First-principles data

We ran r²SCAN on the Mg-Ag-In compound Mg6Ag10In [P-31m] and found that its heat of formation is -0.11 eV/atom. When the (100) surface plane of C15 LuRh2 (terminated by a half-occupied layer of Rh over Lu) is calculated with r²SCAN, the specific surface energy is 2.09 J/m2. When TlZr2AsSe2 [P-6m2] is calculated with r2SCAN+rVV10, the average volume per atom is 24.2 A^3/atom. We ran r²SCAN on the Ca-Ni-Al compound CaNi2Al10 [Cmcm] and found that its average volume per atom is 15.7 A^3/atom. We ran r²SCAN on Zn2LaS3 (zinc lanthanum sulfide) [P-3m1] and found that its density of electronic states g(E) within roughly 0.2 eV on either side of the Fermi level is 0.325 states/eV per atom. We ran WC on PbSrAsSbO6 [F-43m] (remark: doubtful) and found that its direction-averaged hole mass mh (harmonic mean) is 0.681 mₑ. When MgZnPo2 [I-42d] is calculated with r2SCAN+rVV10 shifted to the HSE06 gap, the calculated onset energy in excess of the band gap Eg is 0.06 eV, the energy at which direct absorption first reaches 10 per micrometre is 2.58 eV, the linear absorption coefficient (direct transitions, 589 nm) is 5.9 per μm and the photovoltaic efficiency limit of a 0.5 μm film from direct optical transitions is 30.7 %. We ran r2SCAN shifted to the HSE06 gap on Lu2W3O12 (lutetium tungstate) [C2/c] and found that its refractive index nb at 589 nm is 2.07, its real part of the refractive index at 589 nm with the electric field 34° off the a axis is 2.11 and its n(589 nm) at 54° from c is 2.15.